DFT results

Q: What does r²SCAN give for SmPd2Ge (Pnma, no. 62)?
A: The cell volume V is 300.5 Å³ and the number of atoms in the cell is 16.

Task: estimate the GGA-PBEsol result for NiAl3 (R-3m).
Answer: cell volume V (hexagonal axes) 170.1 Å³, number of atoms in the cell 12 and volume per atom 14.17 Å³

Task: estimate the r²SCAN result for Gd2Si2O7 (Pnma).
Answer: cell volume V (Z = 4) 582.1 Å³ and volume per atom 13.23 Å³

Q: What does PET-OMAD-S (machine-learned potential) give for Li4SnPbS4Se2 (Cm, no. 8)?
A: The cell volume V is 558.5 Å³ and the number of atoms in the cell is 24.

Q: What does r²SCAN give for Zn2HgS2Te (P3m1, no. 156)?
A: The cell volume V is 146.1 Å³, the number of atoms in the cell is 6 and the volume per atom is 24.35 Å³.

Task: estimate the GGA-PBE result for MgVPCl (P4/mmm).
Answer: cell volume V 70.98 Å³ and number of atoms in the cell 4

Task: estimate the r2SCAN+U result for Rb4PbTiO6 (C2/m, no. 12).
Answer: cell volume V (48 atoms) 912.0 Å³

Task: estimate the r2SCAN+U+rVV10 result for KMoCl3 (C2/m, no. 12).
Answer: cell volume V 544.4 Å³, number of formula units Z 4 and volume per atom 27.22 Å³

Task: estimate the r2SCAN+rVV10 result for YBi15O24 (Pm).
Answer: cell volume V 659.6 Å³ and number of atoms in the cell 40

Task: estimate the MACE-MPA-0 (machine-learned potential) result for CrSi2 (P4/mmm, no. 123) (remark: not the ground state).
Answer: cell volume V 40.95 Å³ and number of atoms in the cell 3

Q: What does r2SCAN+rVV10 give for TaVCo (P4/nbm, no. 125)?
A: The cell volume V (Z = 8) is 331.8 Å³.

Task: estimate the r²SCAN result for Hf2Rh5PtB (P4/mmm, no. 123).
Answer: cell volume V (Z = 1) 129.2 Å³

Q: What does GGA-PBEsol give for AuAlSe2 (R-3m)?
A: The cell volume V (hexagonal axes) is 270.9 Å³ and the number of formula units Z is 3.

Q: What does r²SCAN give for CaBe2Ge2 (I4/mmm, no. 139)?
A: The cell volume V is 159.9 Å³ and the number of atoms in the cell is 10.

Task: estimate the r²SCAN result for Ti2SiC MAX phase.
Answer: cell volume V (Z = 2) 102.9 Å³

Q: What does PET-OMat-S (machine-learned potential) give for ScPtZn (Cmcm)?
A: The cell volume V is 210.0 Å³ and the number of formula units Z is 4.